A neutral B vacancy in YCo12B6 (space group R-3m) (B-rich) was studied in r2SCAN, where its E_form equals 1.8 eV.
A neutral P vacancy (site 1 of 4) in Al3 In1 P4 (space group R3m, #160) (32-atom cell, from the pure elements) was studied in r2SCAN (remark: doubtful), where its E_form equals 2.7 eV.
Within rVV10, a neutral S-on-Se antisite (site 2 of 4) in Sn4S3Se4Te (space group Pm) (24-atom cell, from the pure elements) is found to have an E_form of -0.3 eV.
Within HSE06, a neutral La vacancy in Bi1 La2 Pd2 (space group P4/mbm, #127) (30-atom cell, from the pure elements) (remark: doubtful: it includes the strain energy of another functional's geometry) is found to have an E_form of 3.5 eV.